intermetallic Sc2ZrAl6 [#191] | r²SCAN | mean ε2 over 800–2500 nm (interband only, no Drude term): 28
Nb2Ni3Ru3 [Pmmm] | r²SCAN | mean ε2 over 800–2500 nm (interband only, no Drude term): 51
lanthanum nickel rhodium silicide La2NiRh2Si3 [#38] | r²SCAN | mean ε2 over 800–2500 nm (interband only, no Drude term): 33
intermetallic Hf6RuSn2 [#189] | r²SCAN | mean ε2 over 800–2500 nm (interband only, no Drude term): 28
LaPdPt4 [P-6m2] | r²SCAN | mean ε2 over 800–2500 nm (interband only, no Drude term): 38
intermetallic Mg4Au5Ga [#123] | r²SCAN | mean ε2 over 800–2500 nm (interband only, no Drude term): 47
intermetallic Hf2ZrAl [#123] | r²SCAN | mean ε2 over 800–2500 nm (interband only, no Drude term): 49
tantalum tin boride Ta5SnB2 [#140] | r²SCAN | mean ε2 over 800–2500 nm (interband only, no Drude term): 34
LaRuRhP2 [I-4m2] | r²SCAN | mean ε2 over 800–2500 nm (interband only, no Drude term): 22
zirconium iridium zinc germanide ZrIr4Zn2Ge [#123] | r²SCAN | mean ε2 over 800–2500 nm (interband only, no Drude term): 37
barium gold nitride Ba4AuN [#63] | r²SCAN | mean ε2 over 800–2500 nm (interband only, no Drude term): 17
yttrium magnesium germanide YMg2Ge [#123] | r²SCAN | mean ε2 over 800–2500 nm (interband only, no Drude term): 18
intermetallic Na2BaCd2Sn2 [#166] | r²SCAN | mean ε2 over 800–2500 nm (interband only, no Drude term): 12
Sr8AsP5 [#82] | r2SCAN+rVV10 | mean ε2 over 800–2500 nm (interband only, no Drude term): 6.7
intermetallic YScGa4 [#71] | r²SCAN | mean ε2 over 800–2500 nm (interband only, no Drude term): 12
BaAu9Zn3 [C2/m] | r²SCAN | mean ε2 over 800–2500 nm (interband only, no Drude term): 48
CaAgSn [P-6m2] | r²SCAN | mean ε2 over 800–2500 nm (interband only, no Drude term): 17
CaYPd5Ge2 [P4/mmm] | r²SCAN | mean ε2 over 800–2500 nm (interband only, no Drude term): 33
palladium platinum silicide PdPt3Si2 [#26] | r²SCAN | mean ε2 over 800–2500 nm (interband only, no Drude term): 27
intermetallic Zr2AgAl3 [#166] | r²SCAN | mean ε2 over 800–2500 nm (interband only, no Drude term): 32
lanthanum yttrium sulfide LaY2S4 [#63] | r²SCAN | mean ε2 over 800–2500 nm (interband only, no Drude term): 7.5
intermetallic Pd2Pt9Zn [#123] | r²SCAN | mean ε2 over 800–2500 nm (interband only, no Drude term): 74
intermetallic BaRhCu2 [#160] | r²SCAN | mean ε2 over 800–2500 nm (interband only, no Drude term): 17
Nb4CuC2S4 [#156] | r2SCAN+rVV10 | mean ε2 over 800–2500 nm (interband only, no Drude term): 15
intermetallic SrMgZnSn2 [#119] | r²SCAN | mean ε2 over 800–2500 nm (interband only, no Drude term): 14
intermetallic LaTiPt2Al [#119] | r²SCAN | mean ε2 over 800–2500 nm (interband only, no Drude term): 39
Hf2Nb2Ru [I4/mmm] | r²SCAN | mean ε2 over 800–2500 nm (interband only, no Drude term): 41
strontium silver zinc silicide Sr2AgZn4Si3 [#115] | r²SCAN | mean ε2 over 800–2500 nm (interband only, no Drude term): 15
Zr2IrCu [P21/m] | r²SCAN | mean ε2 over 800–2500 nm (interband only, no Drude term): 44
intermetallic TaNb14Sn [#123] | r²SCAN | mean ε2 over 800–2500 nm (interband only, no Drude term): 54
lanthanum ruthenium phosphide LaRu4P4 [#123] | r²SCAN | mean ε2 over 800–2500 nm (interband only, no Drude term): 25
intermetallic MnCo3Ga4 [#123] | r²SCAN | mean ε2 over 800–2500 nm (interband only, no Drude term): 25